Computed values

Within r²SCAN+rVV10, monoclinic Y<sub>6</sub>BiTe<sub>5</sub> (space group C2/m) is found to have an energy above hull of 25 meV/atom, a cohesive energy of 4.91 eV/atom, a states at Fermi level of 0.51 per eV per atom, an unenhanced Sommerfeld coefficient of 14.5 mJ/(mol K²), a density of 6.52 g/cm³ and a formation energy with spin-orbit coupling of -1.473 eV/atom.